Simulation summary

| crystal | space group | method | sizes of the largest moments within atomic spheres (Ni) [μB] |
|---|---|---|---|
| KNi(SeO4)2 | P-1 | DFT-HSE06 | 0.95 |